DFT results

We ran r2SCAN+rVV10 on Li3Cd8 intermetallic [No. 166] and found that its avg. imaginary dielectric constant from band-to-band transitions (800–2500 nm) is 27.7, its ⟨σ_abs⟩/V over the 700–1350 nm band for a small sphere in H₂O is 4.1 μm² per μm³ and its ⟨σ_abs⟩/V over the 400–700 nm band for a small sphere in H₂O is 10.1 μm² per μm³. We ran r2SCAN on Ti3V2P3 (titanium vanadium phosphide) [No. 193] and found that its bare conduction-electron plasma energy Ep is 2.67 eV, its minimum Drude plasma frequency over polarization directions is 2.24 eV, its lowest plasmon energy ħω_pl is 20.44 eV, its −ε1/ε2 at 633 nm is 0.14, its fraction of incident sunlight absorbed by an opaque specimen is 40 % and its daylight transmission at 10 nm thickness is 22 %. When RbKAgF6 (rubidium potassium silver fluoride) [No. 8] is calculated with r2SCAN, the heat capacity per unit mass at constant volume and 298 K is 0.576 J g⁻¹ K⁻¹. When Y2Te3 (yttrium telluride) [No. 70] (at 300 kelvin) is calculated with r2SCAN+rVV10, the κph is 2.9 W m-1 K-1, the κ_lat without phonon-isotope scattering is 2.9 W m-1 K-1, the κ_lat (grain size 100 nm) is 1.6 W m-1 K-1, the thermal diffusivity due to phonons is 2.5 mm²/s, the volumetric heat capacity at constant volume is 1.16 MJ/(m³ K) and the anharmonic linewidth/frequency (heat-capacity-weighted, %) is 0.98. When Cs2Sr2NpS6 (cesium strontium neptunium sulfide) [No. 12] is calculated with r2SCAN+rVV10 shifted to the HSE06 gap, the calculated onset–gap separation (E_onset − E_gap) is 0.15 eV, the direct-transition absorption onset at α = 10 × 10⁴ cm⁻¹ is 2.10 eV, the linear absorption coefficient (direct transitions, 589 nm) is 11 per μm and the ideal solar cell efficiency η (thickness L = 0.5 μm, direct absorption) is 22.9 %. When Hf4ZnAlC2 [P-6m2] is calculated with HSE06 (remark: doubtful: it includes the strain energy of another functional's geometry), the E_f is -0.70 eV atom⁻¹. When LiNi2AtO6 [R3] is calculated with r2SCAN+U, the E_f is -0.97 eV atom⁻¹. When ordered Ga0.25Al0.75As [No. 215] is calculated with derived from AMSET without the carriers' screening of phonons (r2SCAN's bands fitted to HSE06's, with spin-orbit coupling), and from the phonons' Boltzmann equation (r2SCAN), the maximum p-type thermoelectric figure of merit at 900 K (κL scaled from 300 K) is 0.25. When wurtz-stannite Cu2MgSiSe4 (110) deposited on orthorhombic AlGaN2 (010) [wurtzite (10-10)] is calculated with r2SCAN+rVV10, the work of interfacial separation is 0.90 J/m2, the minimum distance across the interface d_min is 1.96 Å and the potential step due to the interface dipole is 0.67 eV. We ran HSE06 on RbCsGeF4Br2 [No. 119] and found that its D_calc is 3.482 g cm⁻³, its mean nearest-neighbour distance is 2.215 Å, its lattice constant a is 7.355 Å, its unit cell dimension c is 9.290 Å, its average bond length from Rb to its 4 closest atoms is 2.955 Å and its average bond length from Cs to its 4 closest atoms is 3.016 Å. We ran r2SCAN+rVV10 on ScOI [No. 12] and found that its ∂Eg/∂p is 3.7 meV/GPa, its calculated derivative of the band gap with respect to ln V is -0.11 eV, its calculated rate of change of the minimum vertical gap with the natural logarithm of volume is -1.42 eV and its bulk modulus is 29.0 GPa. We ran r2SCAN with HSE06 band edges on S_O in alpha-B6O (in the growth environment that most promotes this defect) and found that its ΔHf (EF = E_VBM + Eg/2) is 1.27 eV. When BiSnS2Cl [C2/m] is calculated with r2SCAN+rVV10, the electron DOS mass mde is 0.78 m_0, the effective density of states for electrons at room temperature is 1.7e+19 per cm³, the energy separation between the two lowest conduction bands is 0.03 eV, the valence-band hole effective mass is 0.44 m_0, the density of states effective mass of holes is 0.70 m_0 and the effective density of states in the valence band at room temperature is 1.5e+19 per cm³. We ran r2SCAN on ZrAuAl intermetallic [No. 186] and found that its zirconium electric field gradient (Vzz) is -6.95 ×10²¹ V/m², its asymmetry parameter of the electric field gradient at Zr is 0.00, its absolute value of the nuclear quadrupole coupling constant of zirconium is 29.6 MHz, its highest zero-field quadrupole resonance frequency of the Zr nuclei is 8.88 MHz, its aluminum electric field gradient (Vzz) is 2.70 ×10²¹ V/m² and its asymmetry parameter of the electric field gradient at Al is 0.00. When Cs2Pb2PaS6 (cesium lead protactinium sulfide) [No. 12] is calculated with r2SCAN+rVV10, the 400–700 nm absorption cross section per volume of a sphere in water in the small-particle limit is 4.1 μm²/μm³ and the 700–1350 nm absorption cross section per volume of a sphere in water in the small-particle limit is 4.5 μm²/μm³. When Ga4ZnAs4S [No. 160] is calculated with r2SCAN with HSE06 band edges, the Fermi-level limit for hole doping measured upward from the top of the valence band is -0.40 eV and the EC − EF at the n-type dopability limit is 0.37 eV. We ran r2SCAN on Ti2ReB2 [P4/mbm] and found that its density of states at the Fermi level with spin-orbit coupling is 0.21 per eV per atom. We ran r2SCAN on K3LuP2O8 [No. 147] and found that its electron DOS mass mde is 0.49 m_0, its effective density of states for electrons at room temperature is 8.7e+18 per cm³, its energy separation between the two lowest conduction bands is 0.83 eV, its valence-band hole effective mass is 19 m_0, its density of states effective mass of holes is 25 m_0 and its effective density of states in the valence band at room temperature is 3.2e+21 per cm³. We ran r2SCAN+rVV10 on Tl3Np2VSe6 (thallium neptunium vanadium selenide) [No. 12] and found that its electronic density of states at the Fermi level N(EF) is 0.18 per eV per atom. We ran r2SCAN on Ti3Co2Cu intermetallic [No. 123] and found that its stiffness matrix element C11 is 231 GPa, its stiffness matrix element C12 is 100 GPa, its stiffness matrix element C13 is 117 GPa, its stiffness matrix element C33 is 221 GPa, its stiffness matrix element C44 is 86.4 GPa and its stiffness matrix element C66 is 89.6 GPa. We ran HSE06 on YNb6Cl18 (yttrium niobium chloride) [No. 148] and found that its calculated direct gap Eg^dir is 1.41 eV. We ran r2SCAN+rVV10 on NbCu3Te2S2 [No. 35] and found that its BTE-calculated LTC along the a axis at room temperature using r2SCAN is 6.53 W m-1 K-1, its phonon thermal conductivity along b at room temperature from r²SCAN Boltzmann transport calculations is 6.48 W m-1 K-1, its κph ∥ c (300 K, BTE, r2SCAN) is 5.78 W m-1 K-1, its cutoff MFP giving half of the total lattice thermal conductivity at room temperature by the BTE with the r2SCAN meta-GGA is 91.0 nm, its average lattice thermal conductivity κL at room temperature without isotope scattering (Boltzmann transport equation, r2SCAN) is 6.41 W m-1 K-1 and its four-phonon scattering rate of heat-carrying phonons normalized to their total rate at room temperature (Boltzmann equation, r2SCAN functional) is 12.0 %. When TiC (Fm-3m) is measured, the formation enthalpy is -184.6 kJ/mol (NaCl type, 293 K). When rock-salt TiC [Fm-3m] is calculated with HSE06, the E_f is -0.97 eV atom⁻¹. When CaLaAl3O7 [Cmm2] is calculated with r2SCAN (remark: signs depend on the cell's orientation), the frequency-doubling coefficient d32 is -0.21 pm/V, the frequency-doubling coefficient d31 is 0.17 pm/V and the frequency-doubling coefficient d33 is 0.09 pm/V.